First-principles data

| Formula | Symmetry | Case | Theory | Result |
|---|---|---|---|---|
| cubic PdFe2 | Fd-3m, #227 | - | EAM (force field) | lowest optical phonon at the zone centre (negative if imaginary) 83.64 cm⁻¹ |
| monoclinic Mn4O7F | P2_1, #4 | - | r2SCAN+U | magnetisation 1.32 T; spin polarisation at Fermi level 100 % |
| rhombohedral Cu4CaAs2 | R-3m, #166 | +6.75% [0001]/[1-100] shear strain | r2SCAN | lowest optical phonon at the zone centre (negative if imaginary) 60.31 cm⁻¹ |
| monoclinic Zn4PF5 | P2, #3 | - | r2SCAN+rVV10 | volume 13.3 Å³ per atom |